Calculated properties

Crystal, Space group, System, Method, Remark, Result
BaBi₂O₄, C2/m, "O vacancy defect (Vac_O), site 4i at 0.34 0 0.58", r2SCAN+rVV10 with HSE06 band edges, -, emission FWHM at room temperature for hole capture in charge state 0 0.44 eV
Cs₂CuF₆Na, Fm3̄m, -, r²SCAN, -, electric field gradient (EFG) V_zz at cesium nuclei 0.00 ×10²¹ V/m²; electric field gradient (EFG) V_zz at sodium nuclei 0.00 ×10²¹ V/m²; electric field gradient (EFG) V_zz at copper nuclei -0.008 ×10²¹ V/m²; EFG asymmetry parameter η at the Cu site 0.00; absolute value of the nuclear quadrupole coupling constant of copper 0.043 MHz; frequency of the uppermost Cu NQR line 0.021 MHz
Sn₃Te₄Tl, Cmmm, -, r2SCAN+rVV10, -, net magnetic moment μ 0.00 μB per atom
CmHCl₂, R3m, at 600 K, r2SCAN+rVV10, -, median MFP of heat-carrying phonons 20 nm; thermal-conductivity-weighted median phonon group velocity 2.4 km/s; median phonon scattering time for heat-carrying modes 6.5 ps
AgHfTa, P4/nmm, -, GGA-PBEsol, -, heat of formation -0.07 eV/atom
La2Zn4Ga3Al, P-4m2, -, r²SCAN, -, mean La Bader volume 22.9 Å^3; mean Zn Bader volume 18.5 Å^3; mean Ga Bader volume 20.2 Å^3; mean Al Bader volume 14.9 Å^3
Al₂Cu₂S₃Se, C2, "Al-site Mg (Mg_Al), in the growth that favours it most", r2SCAN with HSE06 band edges, -, energy of formation for net charge 0 with the electron chemical potential at the VBM 1.35 eV; energy of formation for net charge -1 with the electron chemical potential at the VBM 1.44 eV
Ba₂CuGe₃Pt₄, P4̄m2, -, r²SCAN, -, intensity reflection coefficient at 450 nm 40 %; intensity reflection coefficient at 550 nm 48 %; intensity reflection coefficient at 633 nm 49 %; intensity reflection coefficient at 650 nm 51 %
copper indium diselenide, I4̄2m, at 300 K, r2SCAN+rVV10, -, "median v_g (heat carriers, highest-κ direction) 1.2 km/s; median τ_ph (heat carriers, highest-κ direction) 12 ps"
La2Ag2O5, C2/m, -, SevenNet-l3i5 (machine-learned potential), -, lowest zone-centre optic mode frequency (negative when imaginary) 61.07 1/cm
MgYLa2O, P4/mmm, -, vdW-DF-cx, -, heat of formation -1.28 eV/atom
HfZrO4, Pc, "Mg on Hf's site next to Mg on Hf's site, an ordered alloy", HSE, the host may rearrange around Mg_Hf–Mg_Hf(-2), total magnetic moment in charge state -2 0 μ_B
Al₄ErNi, Cmcm, -, r²SCAN, -, shear modulus 66.7 GPa; Young's modulus 165 GPa; Poisson's ratio ν 0.23; density 5.51 g/cm³; bulk modulus B 103 GPa; universal elastic anisotropy (A_U) 0.38
Sn3SeS2, P-3m1, -, r2SCAN + spin-orbit coupling, "The undoped crystal's own electrons and holes change the coefficient by 10 μV/K or more up to 10¹⁹ per cm³ at 300 K, up to 10²⁰ at 600 K and up to 10²⁰ at 900 K, and the second set's often at heavier doping and lower temperature too. Those values, of which some even have their sign reversed, hang on the gap, and on giving electrons and holes the same relaxation time. r2SCAN usually makes a gap too narrow. HSE06 gives these bands a gap of 0.16 eV", "S (undoped, 600 K) -34 μV/K; S (undoped, 900 K) -17 μV/K"
La4AgGa3, P4/mmm, -, r²SCAN, -, "CIELAB lightness L* 81; color coordinate a* -1; b* 1; CIE 1976 a,b chroma 2"
Sn2Pb2S2TeSe, Pm, -, r2SCAN+rVV10, -, electron effective mass 0.28 m0
UCoSn, P-62m, -, r²SCAN, -, nearest-neighbour bond length d(Co–Sn) 2.67 angstrom; nearest-neighbour bond length d(U–Co) 2.92 angstrom
AmAu₃Pd₂, P6/mmm, -, r²SCAN, -, Am 6d contribution to N(E_F) in states per eV per Am atom 0.22; Am 5f contribution to N(E_F) in states per eV per Am atom 2.50; Pd 4d contribution to N(E_F) in states per eV per Pd atom 0.23; Au 5d contribution to N(E_F) in states per eV per Au atom 0.070
CuDy₂O₁₄S₂Te₂, P1̄, -, r²SCAN, -, elastic stiffness constant C45 6.6 GPa; elastic stiffness constant C46 -3.3 GPa; elastic stiffness constant C56 2.6 GPa
Ba3HfF10, Cmcm, -, HSE, -, calculated energy gap 8.95 eV
SiTaW, Pnma, -, r²SCAN, -, shear modulus 112 GPa; Young's modulus 292 GPa
SrY2Se4, Cmcm, -, r2SCAN+rVV10, -, vib. free energy (50 K) 24 meV per atom; vib. free energy (100 K) 18 meV per atom; vib. free energy (200 K) -5 meV per atom; vib. free energy (298 K) -40 meV per atom; vib. free energy (600 K) -192 meV per atom; vib. free energy (1000 K) -453 meV per atom
CNOs₄Tc₄, P3m1, -, r²SCAN, -, bulk modulus K 394 GPa
breyite (calcium metasilicate), -, "(001) surface, top layer 2 O, then O", r²SCAN, -, surface energy per unit area 0.50 J/m²